Calculated properties

Calculations on BaCaAg₃ (Cmcm) with r²SCAN yield a L* value of 83, an a* (CIELAB colour) of 2, a b* (CIELAB color) of 4 and a CIE 1976 a,b chroma of 4.
Calculations on Sr₃Au₂In₉ (Immm) with r²SCAN yield a L* value of 84, an a* (CIELAB colour) of 1, a b* (CIELAB color) of 0.00 and a CIE 1976 a,b chroma of 1.
With r²SCAN, we obtain for CuRh₂Se₄ (C2/m) a L* value of 78, an a* (CIELAB colour) of -3, a b* (CIELAB color) of 0.00 and a CIE 1976 a,b chroma of 3.
With r2SCAN+U, we obtain for MnAlO₄ (I4₁md) a L* value of 54, an a* (CIELAB colour) of -3, a b* (CIELAB color) of -3 and a CIE 1976 a,b chroma of 4.
With r²SCAN, we obtain for YPd₄GaAl₂ (R-3m) a L* value of 84, an a* (CIELAB colour) of 1, a b* (CIELAB color) of 22 and a CIE 1976 a,b chroma of 22.
With r²SCAN, we obtain for Zr₂Zn₃In (Fmmm) a L* value of 74, an a* (CIELAB colour) of 0.00, a b* (CIELAB color) of 7 and a CIE 1976 a,b chroma of 7.
With r²SCAN, we obtain for Sc₂MoC₂ (C2/c) a L* value of 65, an a* (CIELAB colour) of 6, a b* (CIELAB color) of -4 and a CIE 1976 a,b chroma of 7.
Calculations on ScMg₂ZrCu₂Au₂ (P-4m2) with r²SCAN yield a L* value of 74, an a* (CIELAB colour) of -2, a b* (CIELAB color) of 8 and a CIE 1976 a,b chroma of 9.
With r²SCAN, we obtain for ScPt₂Zn₂ (P2₁/m) a L* value of 77, an a* (CIELAB colour) of 1, a b* (CIELAB color) of 5 and a CIE 1976 a,b chroma of 6.
Calculations on CoPd₆Zn (P4/mmm) with r²SCAN yield a L* value of 85, an a* (CIELAB colour) of 2, a b* (CIELAB color) of 3 and a CIE 1976 a,b chroma of 3.
With r²SCAN, we obtain for LaNi₃ (R-3m) a L* value of 81, an a* (CIELAB colour) of 2, a b* (CIELAB color) of 3 and a CIE 1976 a,b chroma of 3.
With r2SCAN+rVV10, we obtain for Ag₆TeS₂ (C2/m) a L* value of 64, an a* (CIELAB colour) of 1, a b* (CIELAB color) of 4 and a CIE 1976 a,b chroma of 4.